## Ag2GaBO4 (I-4), Sr(Ag) defect, on the 2a site, fractional coordinates 0, 0, 0
r2SCAN with HSE06 band edges results
remark: further charges may be stable
transition level below conduction band (+1/0): 0.04 eV

## SnGe3Te4 (Pmn21), v(Te) defect, on the 2a site, fractional coordinates 0, 0.75, 0.03
DD-RSH-CAM results
remark: further charges may be stable; By its imaginary polar vibration the perfect crystal would distort at 0 K, and these numbers are for the undistorted form
transition level below conduction band (+2/0): 0.50 eV